Calculated properties

Crystal, Symmetry, System, Functional, Remark, Result
ordered Sn0.75Ge0.25, P-4m2, absolute temperature 300 K, r2SCAN, -, cubic forces at classical thermal displacements percent of harmonic 16; four phonon percent of heat carrying phonons scattering 15; tunnelling percent of conductivity 0.00
As3 Cs1 Mg1 Zn3, Pmm2, in the CsCdZn3As3 lattice, PBEsol, doubtful: the gap is so narrow that the bands may be crossed or inverted, theoretical smallest direct gap 0.130 eV
4H-SiC, -, tantalum interstitial defect, r²SCAN with HSE06 band edges, -, zero phonon line (hole capture at charge +1) 1.75 eV; relaxation energy (hole capture at charge +1) 0.33 eV; mean phonon energy (hole capture at charge +1) 90 meV; lower bound on the Huang Rhys factor (hole capture at charge +1) 3.6; classical barrier to nonradiative capture (hole capture at charge +1) 1.56 eV; emission peak if radiative (hole capture at charge +1) 1.43 eV
Cu2 S4 Sn1 Zn1, I-4, -, revM06, -, theoretical band gap 3.19 eV
Ba1 Nb2 O6, Pbam, cobalt at the niobium position, r²SCAN with HSE06 band edges, -, transition level above valence band (+2/+1) 0.58 eV; transition level below conduction band (+2/+1) 3.49 eV; transition level above valence band (+1/0) 1.15 eV; transition level below conduction band (+1/0) 2.93 eV; transition level above valence band (0/-1) 1.31 eV; transition level below conduction band (0/-1) 2.77 eV
ordered Pd3In0.5Al0.5, P4/mmm, -, r2SCAN, -, absorption of a small sphere in water (400 to 700 nm) 15 μm²/μm³; absorption of a small sphere in water (700 to 1350 nm) 4.8 μm²/μm³
Ir1 Sc2 Si2, P4/mbm, -, r2SCAN, -, absorption of a small sphere in water (400 to 700 nm) 12 μm²/μm³; absorption of a small sphere in water (700 to 1350 nm) 6.5 μm²/μm³
Cd1 Mg1 Se4 Zn2, I-42m, -, r²SCAN+SOC, -, valence split off energy 0.37 eV; valence spin splitting 0.00 meV; conduction spin splitting 0.00 meV
Hf4SnSe9Te, Cm, "sheet, 2 layers", r²SCAN+D3(BJ), -, cleavage energy 0.34 J/m2
C3H9Cl3GaSb, Pnma, -, r²SCAN+rVV10, -, quadrupole coupling size (Sb) 126 MHz; highest NQR line (Sb) 37.6 MHz
Cd3 Fe1 Ni4, P4/mmm, -, MACE-MPA-0 (machine-learned potential), -, shear modulus (Hill average) 39.81 GPa; Young's modulus (Hill average) 107.3 GPa; elastic constant C11 151.8 GPa; elastic constant C12 97.05 GPa; elastic constant C13 108.8 GPa; elastic constant C33 126.7 GPa
Hf1 Ni9 Sn2, P4/mmm, -, r2SCAN, -, mean Bader basin volume (Hf) 11.9 Å³; mean Bader basin volume (Ni) 12.1 Å³; mean Bader basin volume (Sn) 14.8 Å³
Ca5 N6 Si2, C2/m, "native nitrogen interstitial, in the growth environment that most promotes this defect", r²SCAN with HSE06 band edges, further charges may be stable, formation energy with Fermi level at valence band top (charge +3) 1.93 eV; formation energy with Fermi level at valence band top (charge +2) 2.26 eV; formation energy with Fermi level at valence band top (charge +1) 1.97 eV; formation energy with Fermi level at valence band top (charge 0) 2.73 eV; formation energy with Fermi level at valence band top (charge -1) 4.35 eV; formation energy with Fermi level at valence band top (charge -3) 8.67 eV
Cl5 Fe1 Sr1 Tl1, C2/c, -, r²SCAN+U+rVV10, -, Curie Weiss temperature -0.94 K
Cl4 Cs1 H2 K1, I422, -, r²SCANh, -, volume 27.3 Å³/atom
Ge4 Ni3 Ru1 Y2, P-4m2, -, r2SCAN, -, states at the Fermi level per eV per atom of its element (Y 4d) 0.47; states at the Fermi level per eV per atom of its element (Ni 3d) 0.30; states at the Fermi level per eV per atom of its element (Ru 4d) 0.52; states at the Fermi level per eV per atom of its element (Ge 4s) 0.031; states at the Fermi level per eV per atom of its element (Ge 4p) 0.19
Ac6WO12, R-3, -, r2SCAN, -, magnetic moment 0.00 μB/atom
In2Se2S, C2/m, holes, r²SCAN+SOC, -, Seebeck coefficient at 900 K (doping 1e+18 per cm³) 763 μV/K; Seebeck coefficient at 900 K (doping 1e+19 per cm³) 565 μV/K; Seebeck coefficient at 900 K (doping 1e+20 per cm³) 367 μV/K; Seebeck coefficient at 900 K (doping 1e+21 per cm³) 173 μV/K
Pd9PtSn2, P4/mmm, -, r2SCAN, -, absorption of a small sphere in water (400 to 700 nm) 16 μm²/μm³; absorption of a small sphere in water (700 to 1350 nm) 3.8 μm²/μm³
TaRhTe4, Pmn21, -, r²SCAN+rVV10, "metallic, and in good metals electrons carry most of the heat", bulk over shear modulus 2.01; longitudinal sound speed 2.75 km/s; transverse sound speed 1.50 km/s; mean sound speed 1.67 km/s; Debye temperature 167 K; minimum lattice thermal conductivity 0.36 W/(m K)
ordered W0.375Mo0.625, Cmmm, -, r2SCAN, -, states at the Fermi level per eV per atom of its element (W 5d) 0.31; states at the Fermi level per eV per atom of its element (Mo 4d) 0.46
Ca3 O5 Pb1, P-43m, -, BEEF-vdW, -, lowest optical phonon at the zone centre (negative if imaginary) -85.78 cm⁻¹
Mg32Si15P, Im-3m, no spin, r²SCANh, -, density 2.03 g/cm³
Ga2 Rh1 Y5, Pbam, -, r2SCAN, -, mean Bader basin volume (Y) 18.5 Å³; mean Bader basin volume (Rh) 37.4 Å³; mean Bader basin volume (Ga) 36.1 Å³
Cl6 K2 Li1 Ni1, R-3m, -, r²SCAN+U, -, field gradient Vzz (Li) 0.01 ×10²¹ V/m²
alpha-NdB3O6, -, "native neodymium interstitial, in the growth environment that most promotes this defect", r²SCAN with HSE06 band edges, -, formation energy with Fermi level at valence band top (charge +3) -4.59 eV; formation energy with Fermi level at valence band top (charge +2) -0.44 eV; formation energy with Fermi level at valence band top (charge 0) 8.44 eV; formation energy with Fermi level at valence band top (charge -1) 14.60 eV; formation energy with Fermi level at valence band top (charge -2) 20.86 eV
As3 Cl1 Sr5, P63/mcm, -, r²SCAN+rVV10, -, formation energy -1.67 eV/atom
ordered BaI1.5Br0.5, P-3m1, -, r²SCAN-L, -, volume 39.6 Å³/atom
Li1 Mo2 O4, Imm2, -, HSE06, -, volume 10.4 Å³/atom
Ge2TeSe, R3m, "temperature: 900, bands: hse06, carriers: electrons, doping: 19", "strained cells' levels (r²SCAN, without spin-orbit coupling)", -, electrons' deformation potential 3.0 eV
Ga1 La1 Pt4, Cmmm, -, r2SCAN, -, volume 18.4 Å³/atom
ordered Cs0.5K0.5Br, R-3m, at p = 3 GPa, WC, -, theoretical band gap 4.56 eV